DFT results

crystal; space group; functional; remark; result
tetragonal SnAlSe2; I4/mcm; r²SCAN+rVV10; -; conventional cell volume (Z = 4) 417.0 Å³
Ti4Al2CN; P-3m1; PET-OMat-S (machine-learned potential); -; "conventional cell volume (8 atoms) 109.2 Å³; volume per atom 13.65 Å³"
zinc-blende indium antimonide; -; LDA; -; "conventional cell volume 269.7 Å³; number of formula units Z 4; volume per atom 33.71 Å³"
C4S6; P21/c; r²SCAN+D4; -; "conventional cell volume 385.8 Å³; number of formula units Z 2"
Ba2AgAs; R-3m; r2SCAN; -; conventional cell volume (hexagonal axes, Z = 3) 480.3 Å³
tetragonal WV2Si2; P4/mbm; rMS-RPBEl; -; "conventional cell volume 134.4 Å³; number of formula units Z 2; volume per atom 13.44 Å³"
BaSrLaFeO6; F-43m; PBEsol; not the ground state; "conventional cell volume 567.5 Å³; number of formula units Z 4"
hexagonal Sb3Se3O; P63/m; r2SCAN; -; conventional cell volume (Z = 2) 371.8 Å³
Pb2SeTe; P4/nmm; PBEsol; -; "conventional cell volume (8 atoms) 247.2 Å³; volume per atom 30.90 Å³"
orthorhombic Zn2MoHf3; Cmmm; r2SCAN; -; conventional cell volume (Z = 4) 433.2 Å³
tetragonal uranium tetraboride (UB4); P4/mbm; revTPSS; -; conventional cell volume (Z = 4) 190.6 Å³
L12 Co3V; -; r2SCAN; -; "conventional cell volume 43.32 Å³; number of formula units Z 1; volume per atom 10.83 Å³"
tetragonal NiEuSi3; I4mm; r2SCAN; -; conventional cell volume (Z = 2) 162.7 Å³
triclinic Cr2O7P; P1; r²SCAN+U; -; "conventional cell volume 136.4 Å³; number of atoms in the cell 10; volume per atom 13.64 Å³"
orthorhombic WSr2BaN4; Pmn21; r2SCAN; -; "conventional cell volume 325.8 Å³; number of formula units Z 2; volume per atom 20.36 Å³"
trigonal zinc sulfide (ZnS); P3m1; Stillinger-Weber (force field); -; "conventional cell volume (48 atoms) 948.0 Å³; volume per atom 19.75 Å³"
monoclinic Ge2BiSbTe5; Cm; PBE; -; conventional cell volume (18 atoms) 600.8 Å³
cubic zinc telluride (ZnTe); F-43m; r2SCAN; -; conventional cell volume (Z = 4) 228.5 Å³
triclinic Fe5Mn2; P-1; r2SCAN; -; "conventional cell volume 173.3 Å³; number of atoms in the cell 14"
monoclinic VHf3S2Se6; Cm; rVV10; -; conventional cell volume (24 atoms) 572.4 Å³
tetragonal Ir2PtRh; P4/mmm; PBEsol; -; conventional cell volume (Z = 1) 57.89 Å³
cubic AlBa3O; Pm-3m; r2SCAN; -; "conventional cell volume 163.6 Å³; number of atoms in the cell 5"
Be3SiO5; P21; r2SCAN; -; "conventional cell volume 153.2 Å³; number of formula units Z 2"
orthorhombic IrScY; Pnma; r2SCAN; -; "conventional cell volume 263.6 Å³; number of formula units Z 4; volume per atom 21.97 Å³"